Simulation summary

Formula; Space group; Case; Method; Pairing energy (isolated defects minus complex) for Fermi energy at mid-gap [eV]; Pairing energy (isolated defects minus complex) for Fermi energy at the conduction band edge [eV]; Pairing energy (isolated defects minus complex) for neutral defects [eV]
monoclinic ZrO2; P21/c; F on O's site next to Ga on Zr's site; hybrid DFT (HSE06); 0.56; 0.95; 4.84